BaCu2Sb2 [C2/m, no. 12] / r²SCAN / E_f -0.55 eV/atom
ordered Sb2Se1.5S1.5 [Pmc21, no. 26] / r2SCAN+rVV10 / Δa/a (%) per 1% ΔV/V 0.07 / axial strain ε_b (%) at a volume strain of 1% 0.34 / per cent change in c-axis length for a unit-cell volume change of 1 per cent 0.59